Simulation summary

When Mg3Ni3MnO8 in R-3m is calculated with r²SCAN+U, the spin-spiral energy gain over the lowest collinear state is 0.0 meV per magnetic atom, the spin-spiral rotation angle per unit length is 0 ° per nm, the angle away from parallel or antiparallel alignment for the spiral's nearest rotating spins is 0.00 deg and the fraction of the spin-twist energy cost canceled by competing exchange interactions is 50 %.

We ran r²SCAN on MnTcO3 in Pnma and found that its spin-spiral energy gain over the lowest collinear state is 0.0 meV per magnetic atom, its spin-spiral rotation angle per unit length is 0 ° per nm, its angle away from parallel or antiparallel alignment for the spiral's nearest rotating spins is 0.00 deg and its fraction of the spin-twist energy cost canceled by competing exchange interactions is 40 %.